monoclinic silicon pyrophosphate (P2₁/c, no. 14), T = 600 K
functional: DFT-r2SCAN
3rd-order/2nd-order force ratio in percent for thermal displacements with classical statistics: 16
percentage of the inverse lifetime of heat-carrying phonons due to four-phonon collisions: 17
wave-like tunneling share of κL in percent: 27

cadmium germanium nitride (I4̄m2, no. 119)
functional: DFT (LDA)
average volume per atom: 19 Å3/atom

Eu₂Mg₃H₁₀ (C2/m, no. 12)
functional: DFT-r2SCAN
elastic stiffness constant C11: 98.2 GPa
elastic stiffness constant C12: 19.5 GPa
elastic stiffness constant C13: 26.1 GPa
elastic stiffness constant C22: 90.8 GPa
elastic stiffness constant C23: 33.1 GPa
elastic stiffness constant C33: 72.2 GPa

LaRuGa (C2/m, no. 12), 99Ru Mössbauer parameters
functional: DFT-r2SCAN
Ru IS vs. Ru metal: -0.32 mm/s
quadrupole coupling eQV_zz at the Ru site: 1.37 mm/s
electric field gradient (EFG) Vzz at ruthenium nuclei: 17.7 ×10²¹ V/m²
η of the EFG at Ru: 0.56